Computed values

At the r²SCAN+rVV10 level, ditechnetium heptoxide (Tc2O7) (space group Pbca) shows an energy above hull (E_hull) of 0.0 meV atom⁻¹, a cohesive energy of 5.08 eV atom⁻¹ and a D_calc of 3.91 g/cm3. When it is measured, the density is 3.5 g/cm³.

According to r²SCAN+U, Fe2ScSnO6 (iron scandium tin oxide) (space group P1) has an energy above hull (E_hull) of 30 meV atom⁻¹, a D_calc of 5.47 g/cm3 and a DFT+SOC formation energy of -2.266 eV atom⁻¹.

At the r2SCAN meta-GGA level, Ca13Y6F43 (space group R3) shows an energy above hull (E_hull) of 20 meV atom⁻¹, a cohesive energy of 5.74 eV atom⁻¹ and a D_calc of 3.94 g/cm3.

At the r²SCAN+U level, BaFe(BO3)2 (space group P-1) shows an energy above hull (E_hull) of 85 meV atom⁻¹ and a D_calc of 4.25 g/cm3.

According to r2SCAN meta-GGA, NaZnInF4 (sodium zinc indium fluoride) (space group P21/m) has an energy above hull (E_hull) of 43 meV atom⁻¹, a cohesive energy of 3.68 eV atom⁻¹ and a D_calc of 4.46 g/cm3.

According to r²SCAN+U, KSr2NpCl8 (potassium strontium neptunium chloride) (space group P2/m) has an energy above hull (E_hull) of 69 meV atom⁻¹ and a D_calc of 3.06 g/cm3.

At the r2SCAN meta-GGA level, Ag5BiS4 (silver bismuth sulfide) (space group Pmmn) shows an energy above hull (E_hull) of 60 meV atom⁻¹, a cohesive energy of 2.99 eV atom⁻¹, a D_calc of 6.71 g/cm3 and a DFT+SOC formation energy of -0.113 eV atom⁻¹.

At the r²SCAN+rVV10 level, PbAu2Cl8 (space group I422) shows an energy above hull (E_hull) of 0.0 meV atom⁻¹, a cohesive energy of 2.68 eV atom⁻¹, a D_calc of 5.05 g/cm3 and a DFT+SOC formation energy of -0.727 eV atom⁻¹.